Q: What does r2SCAN+U give for TlCoSbF6 [P3]?
A: The electron effective mass in the ab plane is 37 m₀ and the electron effective mass along c is 30 m₀.

Q: What does WC give for CaPtP [P-6m2]?
A: The near-Fermi-level density of states (DOS, window half-width ≈ 0.2 eV) is 0.419 states/eV per atom and the Fermi-surface average of v_F is 6.545 10⁵ m/s.

Task: estimate the r2SCAN meta-GGA result for a neutral O vacancy in SrCu2O4 [I41/a] (O-rich).
Answer: E_form 1.95 eV

Task: estimate the r2SCAN meta-GGA result for ScZr3Zn6 [P21/m].
Answer: plasma energy ħω_p 2.00 eV, Fermi-surface rms average of v_F 2.22 ×10⁵ m/s, ρ·λ 30.4 ×10⁻¹⁶ Ω m², lowest free-carrier plasma energy 1.77 eV, Drude plasma energy (maximum over directions) 2.30 eV and product of resistivity and electron mean free path along the most favourable axis 23.7 ×10⁻¹⁶ Ω m²

Q: What does a fit to the RPA's screening (on r2SCAN's bands) give for MgZn2S3 [Cmc21]?
A: The inverse screening length is 1.25 Å⁻¹.

Task: estimate the HSE06 hybrid DFT result for Ca11Pb(O2)6F12 [P1].
Answer: calculated E_gap 5.28 eV

Task: estimate the r2SCAN meta-GGA result for Sr3Mg2In3 [Cmcm].
Answer: unscreened free-carrier plasma energy ħω_p 2.92 eV, lowest bare plasma energy over all polarisations 2.44 eV, energy of the lowest-lying plasmon 10.52 eV, plasmonic figure of merit −ε′/ε″ at 633 nm 0.50, opaque-surface solar absorptance α_sol 41 % and T_lum (film thickness 10 nm) 35 %

Task: estimate the GAM result for Pu3Al [P4mm] ((001)-plane biaxial strain: +3.6%).
Answer: magnetic moment per atom 0.00 Bohr magnetons per atom

Task: estimate the r2SCAN meta-GGA result for Ca2Pt3As [R-3m].
Answer: color coordinate L* 83, a* -1, CIELAB yellow-blue coordinate b* 4 and CIELAB chroma 4

Task: estimate the r2SCAN+U result for Tl2Cu3RuF12 [C2/m].
Answer: energy above the convex hull 20 meV/atom, theoretical density 5.41 g/cm³ and formation energy per atom including spin-orbit coupling -1.938 eV atom⁻¹

Task: estimate the r2SCAN meta-GGA result for KNaMgO2 [C2/c].
Answer: calculated E_gap 3.36 eV

Task: estimate the r2SCAN+rVV10 with HSE06 band edges result for Fm-3m CaF2(111) on P63/mmc InGaO3(0001).
Answer: valence band offset ΔE_v (positive if lower in InGaO3) -2.84 eV and conduction band offset ΔE_c (positive if lower in InGaO3) 3.36 eV

Q: What does r2SCAN+rVV10 give for an Al(110)/ThNi2(10-10) stack?
A: The W_sep is 4.64 J/m2, the d_min (film–substrate) is 2.30 Å and the ΔΦ (Al relative to ThNi2) is -0.415 eV.

Q: What does HSE06 hybrid DFT give for Ca6Si2SO [C2/m]?
A: The mean atomic volume is 24.4 Å3/atom.

Q: What does r2SCAN+rVV10 give for C11H11CuNO7 [P-1]?
A: The EFG V_zz (N) is -5.69 ×10²¹ V/m², the N quadrupolar asymmetry parameter η_Q is 0.03, the N NQCC (absolute value) is 2.81 MHz, the highest zero-field quadrupole resonance frequency of the N nuclei is 2.13 MHz, the EFG V_zz (Cu) is -15.5 ×10²¹ V/m² and the Cu quadrupolar asymmetry parameter η_Q is 0.27.

Q: What does r2SCAN meta-GGA give for SrPd(SeO3)2 [C2/c] (T = 300 K)?
A: The heat-carrier mean free path (median) is 14 nm, the median group velocity v_g of the heat carriers is 2.0 km/s and the median lifetime of heat-carrying phonons is 6.8 ps.